Calculated properties

* Li4AgTiSi2O9 [P4mm]: r²SCAN maximum local magnetic moment 0.39 μB, magnetization 0.00 T, energy change from FM to the most stable non-FM ordering -65.9 meV per magnetic atom
* Zr3Ni4Ge2Si2 [Immm]: PBEsol lowest zone-centre optic mode frequency (negative when imaginary) 102.0 1/cm
* Ta2AuAl3 [P63/mmc]: r²SCAN wavelength of the dip in reflectivity 670 nm, minimum reflectance of the dip 50 %
* AgSi2Sr [Cmcm, no. 63]: r²SCAN imaginary part of the dielectric constant due to interband transitions at 0.5 eV 34, imaginary part of the dielectric constant due to interband transitions at 0.75 eV 39, imaginary part of the dielectric constant due to interband transitions at 1 eV 19, imaginary part of the dielectric constant due to interband transitions at 1.25 eV 17, imaginary part of the dielectric constant due to interband transitions at 1.5 eV 13, imaginary part of the dielectric constant due to interband transitions at 2 eV 13
* Bi14S8Te13 [R3, no. 146]: r2SCAN+rVV10 magnetic moment per atom 0.00 μB/atom
* Pt3Sn(111)/monolayer germanium selenide junction: r2SCAN+rVV10 with HSE06 band edges (remark: the sheet didn't stay whole; this method failed a lab check: a barrier's change between two contacts, against spectra) ΦBn 1.227 eV, ΦBp 0.643 eV
* CoMnSiV (110) [F-43m, no. 216], 7.9 Å thin film: PBEsol workfunction 4.70 eV
* Ba2CaRhSr [P4/mmm, no. 123]: r²SCAN modulus of elasticity in shear 11.4 GPa, Young's modulus of elasticity 28.7 GPa, lateral contraction ratio ν 0.26, volumetric mass density 3.83 g cm⁻³, bulk modulus (K) 19.8 GPa, A^U 0.02